Simulation summary

Within r2SCAN with HSE06 band edges, AlGaSb2(110) contacted by Sc3Si5 (remark: this method failed a lab check: a barrier's change between two contacts on one III–V crystal; this method failed a lab check: a barrier's change between two nitrides or other such compounds on Si or Ge) is found to have an n-SBH of 0.386 eV and a p-SBH of 0.462 eV.
a cubic SrTl(110)/trigonal CaZn2P2(10-11) stack was studied in r2SCAN+rVV10 with HSE06 band edges (remark: this method failed a lab check: a barrier's change between two metals on one substrate), where its n-SBH equals 0.591 eV and its p-SBH equals 0.905 eV.
the interface between titanium(0001) and rhombohedral trifluoride-type aluminum fluoride (01−12) was studied in r2SCAN+rVV10 with HSE06 band edges, where its n-SBH equals 2.97 eV.
Within DFT (r2SCAN), the interface of Ti3SiC2(0001) on 4H-SiC(0001) (remark: the cell has a built-in field; an idealized interface; this method failed its lab check on Si and Ge) is found to have an n-type Schottky barrier height of 1.03 eV and a hole barrier height of 1.57 eV.
Within r2SCAN with HSE06 band edges, 4H-SiC(0001) contacted by scandium diboride (remark: this method failed its lab check) is found to have an n-SBH of 1.23 eV and a p-SBH of 1.90 eV.
the interface between rhodium(001) and alumina(100) (β-gallia type) was studied in r2SCAN+rVV10 with HSE06 band edges, where its n-SBH equals 2.92 eV.
Pm-3m PrCd(100) on I-42d ZnSnAs2(100) was studied in r2SCAN+rVV10 with HSE06 band edges (remark: this method failed a lab check: a barrier's change between two metals on one substrate; 4f levels left out), where its n-SBH equals 0.0895 eV and its p-SBH equals 0.554 eV.
Within r2SCAN with hybrid band edges, the a-La0.6Ga0.4O1.5/1L-WS2 interface (remark: a learned potential made the glass; this method failed its lab check) is found to have a band offset CBM(La0.6Ga0.4O1.5) − CBM(WS2) of 2.59 eV and a band offset VBM(WS2) − VBM(La0.6Ga0.4O1.5) of 0.679 eV.
HfNi2Ga on BAs(110) was studied in r2SCAN with HSE06 band edges (remark: this method failed its lab check), where its n-SBH equals 1.60 eV and its p-SBH equals 0.16 eV.
I4/mcm Hf2Si(101) on P43212 ZnP2(001) was studied in r2SCAN+rVV10 with HSE06 band edges (remark: this method failed a lab check: a barrier's change between two metals on one substrate), where its n-SBH equals 1.05 eV and its p-SBH equals 1.08 eV.
Within r2SCAN+rVV10 with HSE06 band edges, a rutile iridium oxide (101)/triclinic HZO(110) [baddeleyite (110)] stack (remark: this method failed a lab check: a barrier's change between two metals on one substrate) is found to have an n-SBH of 2.72 eV and a p-SBH of 2.64 eV.
Within r2SCAN+rVV10 with HSE06 band edges, a hexagonal titanium(0001)/antifluorite sodium telluride (111) stack (remark: this method failed a lab check: a barrier's change between two metals on one substrate) is found to have an n-SBH of -0.22 eV and a p-SBH of 2.94 eV.
Within r2SCAN with HSE06 band edges, indium phosphide (110) contacted by nickel monoaluminide (remark: this method failed a lab check: a barrier's change between two contacts on one III–V crystal; this method failed a lab check: a barrier's change between two nitrides or other such compounds on Si or Ge) is found to have an n-SBH of 0.197 eV and a p-SBH of 1.14 eV.
NiGe(101)/Ge(111) interface with Se substituted for Ge (1.79×10¹⁴ atoms/cm²) was studied in hybrid DFT (HSE06) (remark: an idealized interface; the same calculation in r2SCAN failed its lab check), where its n-type Schottky barrier height equals 0.37 eV and its hole barrier height equals 0.38 eV.